DFT results

In32Sc15LuO72 (P3)
functional: r2SCAN
magnetization M: 0.0 μB/atom

PuBaO4 (Pbcm)
functional: r2SCAN
magnetization M: 0.3 μB/atom

Ba2SrRhSe6 (Fm-3m)
functional: TM
magnetization M: 0.2 μB/atom

Cd3PbNa2O6 (P3112)
functional: HSE06
magnetization M: 0.0 μB/atom

As2O3 (Pccn)
functional: r2SCAN+rVV10
magnetization M: 0.0 μB/atom

EuHg (Pm-3m)
functional: HSE06
magnetization M: 3.6 μB/atom

V2GdRb3O8 (P-3m1)
functional: r2SCAN
magnetization M: 0.5 μB/atom

WY3C3 (Cmcm)
functional: r2SCAN
magnetization M: 0.1 μB/atom

Mg2RaSb2O8 (R-3)
functional: r2SCAN
magnetization M: 0.0 μB/atom

BiPb2TlCs4O6 (R3m)
functional: HSE06
magnetization M: 0.0 μB/atom

Cu2Ag2TeO6 (C2/m), (010) slab, 13.2 Å film
functional: HSEsol
remark: not the ground state
magnetization M: 0.2 μB/atom

TiY8 (I4/mmm)
functional: r2SCAN
magnetization M: 0.0 μB/atom

IrRuFeTa (Pmmm)
functional: r2SCAN
magnetization M: 0.0 μB/atom

KYbC2O6 (C2/c)
functional: r2SCAN
magnetization M: 0.1 μB/atom

Rh3CoO6 (R3m)
functional: r2SCAN+U
remark: the magnetic order is undecided
magnetization M: 0.0 μB/atom

CuAsSe (Pnma)
functional: HSE06
magnetization M: 0.0 μB/atom

Fe2CoNi3 (Cmmm)
functional: r2SCAN
magnetization M: 1.6 μB/atom

W3O8 (Pbam)
functional: r2SCAN+U
magnetization M: 0.0 μB/atom

SnS2 (I-42d)
functional: r2SCAN
magnetization M: 0.0 μB/atom

ordered Hg0.5Zn0.5S (R3m)
functional: r2SCAN
magnetization M: 0.0 μB/atom

TiPtBiO6 (P212121)
functional: r2SCAN+rVV10
magnetization M: 0.0 μB/atom

Mn2CoB2 (Cmmm)
functional: r2SCAN+rVV10
magnetization M: 1.4 μB/atom

Be2SnGe2As2Te (P-4m2)
functional: r2SCAN
magnetization M: 0.0 μB/atom

GdReB4 (Pbam)
functional: r2SCAN
magnetization M: 0.0 μB/atom

FeCo3Pd2 (P2/m), on the lattice of FeCo3Ni2
functional: PBEsol
magnetization M: 1.3 μB/atom

HfCoKS3 (P21/m)
functional: r2SCAN
magnetization M: 0.0 μB/atom

Ta4NbCr (P4/mmm)
functional: r2SCAN
magnetization M: 0.1 μB/atom

Zr5HfN3 (Cmmm)
functional: r2SCAN
magnetization M: 0.0 μB/atom

Co4Rh3Ni (P4mm), -1.5% uniaxial strain along [110]
functional: PBEsol
magnetization M: 0.9 μB/atom

InCuMn2 (F-43m)
functional: r2SCAN
magnetization M: 0.0 μB/atom

Tc2NaKO6 (P4/mmm)
functional: r2SCAN
magnetization M: 0.0 μB/atom

Al5Be2Si2As9 (C2)
functional: HSE06
magnetization M: 0.0 μB/atom